Computed values

[r²SCAN] tetragonal SnTiLu in #139: cell volume (12 atoms) = 278.2 Å³
[r2SCAN+rVV10] monoclinic CeNa2KCl8 in #10: cell volume = 342.1 Å³, number of atoms in the cell = 12
[GGA-PBEsol] hexagonal Ni2Nb3 in #194: cell volume (Z = 2) = 161.4 Å³
[rev-vdW-DF2] hexagonal AlTa2 in #194: cell volume = 102.2 Å³, number of formula units Z = 2
[MACE-MPA-0+D3(BJ) (machine-learned potential)] orthorhombic ZrS2 in #29: cell volume (12 atoms) = 232.6 Å³
[r²SCAN] BeV2O6 in C2/c: cell volume = 512.3 Å³, number of atoms in the cell = 36, volume per atom = 14.23 Å³
[GGA-PBEsol] ordered Hf0.5Zr0.5O2 in #115: cell volume (6 atoms) = 65.71 Å³
[SOGGA] orthorhombic CoRu2Ta in #25: cell volume = 106.8 Å³, number of atoms in the cell = 8, volume per atom = 13.36 Å³
[r²SCAN] PbGe24Si11O72 in P1: cell volume (Z = 1) = 1632 Å³
[PET-OMAD-S (machine-learned potential)] rhombohedral In4BNP4 in #160: cell volume (hexagonal axes, 30 atoms) = 612.7 Å³, volume per atom = 20.42 Å³
[MS2] β-MoGe2: cell volume = 89.22 Å³, number of formula units Z = 2
[r2SCAN, at 300 K with vibrations] W: cell volume = 31.96 Å³, number of atoms in the cell = 2
[GGA-PBEsol] In in Pm-3m: cell volume (1 atom) = 27.47 Å³
[r2SCANh] alpha-CsCl: cell volume (2 atoms) = 70.74 Å³, volume per atom = 35.37 Å³
[r2SCAN+D3(BJ)] TaZr2S2Se4 in P3m1: cell volume = 215.1 Å³, number of formula units Z = 1
[PET-MAD-S 1.6 (machine-learned potential)] monoclinic BiPb2K4Sb3 in #8: cell volume = 863.8 Å³, number of formula units Z = 2
[PBE+U] Sc2Cr2O7 in I41/amd: cell volume (44 atoms) = 462.9 Å³, volume per atom = 10.52 Å³
[r²SCAN] rhombohedral alite (Ca3SiO5): cell volume (hexagonal axes) = 1120 Å³, number of atoms in the cell = 81
[DFT-LDA] delta-InNi in #221: cell volume = 28.69 Å³, number of atoms in the cell = 2
[GGA-PBEsol] monoclinic Pt2Sc2LaMg in #12: cell volume (Z = 2) = 254.6 Å³
[r²SCAN] Sn3SSeTe in P3m1: cell volume = 170.2 Å³, number of formula units Z = 1
[PET-OMat-S (machine-learned potential)] CoPtPdNi in P4mm: cell volume (4 atoms) = 53.20 Å³
[r2SCAN+D3(BJ)] triclinic C10H12N2O4 in #2: cell volume (28 atoms) = 239.5 Å³
[optB88-vdW] tetragonal PdBaSi3 in #107: cell volume = 206.7 Å³, number of atoms in the cell = 10
[r2SCAN+U+rVV10] monoclinic TiTlCl3 in #12: cell volume = 509.6 Å³, number of atoms in the cell = 20
[MACE-MPA-0+D3(BJ) (machine-learned potential)] B3 MgSe: cell volume (Z = 4) = 208.8 Å³
[GGA-PBEsol] RhCo6Pt in P-6m2: cell volume (8 atoms) = 91.99 Å³
[r2SCAN+rVV10] orthorhombic Al2K3Sb3 in #63: cell volume = 1085 Å³, number of atoms in the cell = 32
[r2SCAN+rVV10] triclinic Tb14As4Se15 in #1: cell volume = 921.0 Å³, number of formula units Z = 1, volume per atom = 27.91 Å³
[HSE] monoclinic MgCa3Si6 in #6: cell volume = 244.6 Å³, number of atoms in the cell = 10
[GGA-PBE] cubic AlSb in #205: cell volume (Z = 8) = 439.2 Å³, volume per atom = 27.45 Å³
[GGA-PBEsol] monoclinic In3AlP3Sb in #6: cell volume = 208.4 Å³, number of formula units Z = 1